- krauskopfite (BaSi₂O₄(OH)₂·2H₂O), (100)-oriented surface, H-terminated, with half a plane of O₂H₂ and OH beneath, from the bulk band edges: r²SCAN surface ionization potential (IP) 6.90 eV
- RbSeO4 [P-1], on the lattice of KSeO4: PBEsol (remark: without LO-TO splitting) highest optical phonon frequency at Γ 947 cm^-1
- amorphous Te₀.₅As₀.₃₈In₀.₁₂: r2SCAN+rVV10 (remark: a learned potential made the glass) mass per unit volume 5.45 g/cm^3
- rhombohedral CdIn₄P₄Se [R3m, no. 160], O-on-P substitution, 3a site (0, 0, 0.05), most favorable growth conditions for the defect: r2SCAN+rVV10 with HSE06 band edges formation energy at the VBM for charge state +1 0.68 eV, formation energy at the VBM for charge state 0 1.84 eV, formation energy at the VBM for charge state -1 3.28 eV
- cubic PdSe₂ [Pa3̄, no. 205], (100)-oriented surface: r²SCAN specific surface energy 0.26 J m-2
- a-Ge50Sn14Se36: r2SCAN+rVV10 (remark: a learned potential made the glass) density (d) 5.241 g/cm^3, E-modulus 42.6 GPa, average atomic coordination 3.32, average bond length 2.559 Å, formation energy per atom -0.0934 eV per atom
- tetragonal La₇Pt₁₆ [I4̄2m, no. 121]: r²SCAN shortest Pt–Pt bond length 2.67 Å, minimum La–Pt interatomic distance 3.03 Å
- tetragonal In₄SnTe₅ [I4/mmm, no. 139]: r2SCAN+rVV10 electron occupation of the 5s subshell per tellurium atom 1.7, Te 5s-band center vs. EF (occupied states) -11.66 eV, electron occupation of the 5p subshell per tellurium atom 4.2, Te 5p-band center vs. EF (occupied states) -3.28 eV
- Cu4MnS4 [I-42m]: r²SCAN atomic volume 16.8 Å³/atom
- L12 AlFe₃: r²SCAN total magnetic moment per atom 1.80 μ_B/atom; vs measured: AlFe3 (Fm-3m): saturation moment per atom = 1.3 μB
- monoclinic Cl₆KNaPu [Cm, no. 8]: r²SCAN (remark: doubtful: the cell isn't fully relaxed) atomic volume 29.4 Å³/atom
- Dy2OS2 [P21/c], interstitial H: r2SCAN with HSE06 band edges (remark: 4f levels left out) charge-state transition level (1+/1-) referenced to the VBM 1.92 eV, charge-state transition level (1+/1-) under the CBM 1.63 eV